With r2SCAN, we obtain for zinc gold oxide (Zn$_2$Au$_2$O$_3$) (space group No. 14) a unit cell volume of 750.4 Å³, a number of formula units Z of 8 and a volume per atom of 13.40 Å³.

With r2SCAN+rVV10, we obtain for ordered HgTe0.25Se0.25S0.5 (space group I-42m) a unit cell volume (16 atoms) of 457.4 Å³.

With PET-MAD-S 1.6 (machine-learned potential), we obtain for Ag$_2$SbS$_3$ (space group No. 44) a volume of the conventional unit cell of 287.8 Å³ and a number of formula units Z of 2.

With r2SCAN, we obtain for CoAg$_3$Au$_2$Sn$_8$ intermetallic (space group No. 6) a conventional cell volume (14 atoms) of 319.5 Å³.

Calculations on Rb2CdFCl3 (space group Immm) with LDA yield a unit cell volume (Z = 2) of 353.2 Å³.

Calculations on NaMnCl4 (space group C2/c) with r2SCAN+rVV10 yield a cell volume of 560.6 Å³ and a number of formula units Z of 4.

Calculations on niobium vanadium germanide (NbV$_2$Ge$_6$) (space group No. 21) with r2SCAN yield a conventional cell volume (18 atoms) of 271.4 Å³.

Calculations on YGa3 (space group Pm-3m) with LDA yield a unit-cell volume of 71.96 Å³ and a number of formula units Z of 1.

With HSE06, we obtain for silver gallium diselenide (space group No. 115) a unit-cell volume of 99.99 Å³, a number of formula units Z of 1 and a volume per atom of 25.00 Å³.

Calculations on gallium aluminum arsenide (Ga$_3$Al$_2$As$_5$) (space group No. 160) with PBEsol yield a cell volume V (hexagonal axes) of 682.0 Å³, a number of formula units Z of 3 and a volume per atom of 22.73 Å³.

Calculations on SrAuBi (space group P63/mmc) with TPSS yield a cell volume V of 180.7 Å³, a number of formula units Z of 2 and a volume per atom of 30.12 Å³.

With PBEsol, we obtain for Mn$_3$FeRu$_{12}$ intermetallic (space group No. 229) a volume of the conventional unit cell (32 atoms) of 410.9 Å³.

With PBE, we obtain for niobium zirconium carbide (NbZrC$_2$) (space group No. 123) a unit-cell volume of 48.35 Å³ and a number of atoms in the cell of 4.

With r2SCAN, we obtain for TaWNbRu (space group F-43m) a unit-cell volume (Z = 4) of 258.5 Å³ and a volume per atom of 16.16 Å³.

With PBEsol, we obtain for TaCu intermetallic (space group No. 62) a conventional cell volume (8 atoms) of 117.3 Å³.

With r2SCAN+U, we obtain for MgInMoF6 (space group P-31c) a unit-cell volume of 304.0 Å³ and a number of formula units Z of 2.